Hf2Co3Ni4 (C2/m) by r2SCAN -> unit cell volume 226.3 Å³, number of formula units Z 2
Ga$_{2}$PSb (P$\bar{4}$m2, tetragonal) by PET-OMAD-S (machine-learned potential) -> unit cell volume 96.03 Å³, number of formula units Z 1
InGaP$_{2}$ (P$\bar{4}$m2, tetragonal) by PBEsol -> unit cell volume (8 atoms) 181.2 Å³, volume per atom 22.65 Å³
niobium trisulfide (NbS$_{3}$) (P2$_{1}$/m, monoclinic) by rev-vdW-DF2 -> unit cell volume (Z = 2) 145.0 Å³, volume per atom 18.13 Å³
Ag$_{2}$GaAl$_{2}$ (P$\bar{3}$m1, trigonal) by LDA -> unit cell volume 86.30 Å³, number of atoms in the cell 5, volume per atom 17.26 Å³
LaPt$_{4}$Si (Cmmm, orthorhombic) by AM05 -> unit cell volume 209.9 Å³, number of formula units Z 2, volume per atom 17.49 Å³
Ba$_{2}$PtH$_{4}$ (I4/mmm, tetragonal) by HSE06 -> unit cell volume (14 atoms) 244.9 Å³, volume per atom 17.49 Å³
LaMn$_{2}$N$_{2}$ (P$\bar{3}$m1, trigonal) by r2SCAN -> unit cell volume 68.05 Å³, number of formula units Z 1, volume per atom 13.61 Å³